DFT results

Q: What does r2SCAN+SOC give for electron transport in copper cadmium indium selenide Cu2CdIn2Se5 (space group Cm) (remark: The undoped crystal's own electrons and holes change the coefficient by 10 μV/K or more up to 10¹⁸ per cm³ at 300 K, up to 10¹⁹ at 600 K and up to 10¹⁹ at 900 K, and the second set's often at heavier doping and lower temperature too. Those values hang on the gap, and on giving electrons and holes the same relaxation time. r2SCAN can close a real gap. HSE06 gives these bands a gap of 0.58 eV)?
A: The Seebeck coefficient at 300 K (doping 1e+18 per cm³) is -47 μV/K and the Seebeck coefficient at 300 K (doping 1e+19 per cm³) is -51 μV/K.

Q: What does PET-MAD-S 1.6 (machine-learned potential) give for CaCd2PdPt intermetallic (space group Cmcm)?
A: The lowest optical phonon at the zone centre (negative if imaginary) is 36.93 cm⁻¹.

Q: What does r2SCAN+rVV10 give for the indium aluminum antimonide In3AlSb4 (space group I-42m)?
A: The percent change of axes for 1 percent of volume (a) is 0.34 and the percent change of axes for 1 percent of volume (c) is 0.33.

Task: estimate the r2SCAN result for SmRh2Ge2 (space group I4/mmm).
Answer: mean Bader charge (Sm) 1.62 e, mean Bader charge (Rh) -0.66 e and mean Bader charge (Ge) -0.15 e

Q: What does rSCAN give for NaTlTeBr4Cl2 (space group C2)?
A: The computed band gap is 2.5 eV.

Q: What does r2SCAN give for RhAu4Zn5 intermetallic (space group P4/mmm)?
A: The electrons per atom (filled shells, Rh 4d) is 8.8, the band centre from the Fermi level (filled shells, Rh 4d) is -2.30 eV, the electrons per atom (filled shells, Au 5d) is 9.8, the band centre from the Fermi level (filled shells, Au 5d) is -5.14 eV, the electrons per atom (filled shells, Zn 3d) is 10 and the band centre from the Fermi level (filled shells, Zn 3d) is -7.72 eV.

Task: estimate the r2SCAN result for Sc5NbZn4 intermetallic (space group P4/mmm).
Answer: formation energy -0.3 eV per atom

Q: What does PBEsol give for Y2ZrCo2 intermetallic (space group P4/mbm)?
A: The shear modulus is 39 GPa and the Young's modulus is 103 GPa.